HSE06 run on Bi3VO7 [P-1] finished: calculated band gap = 3.8 eV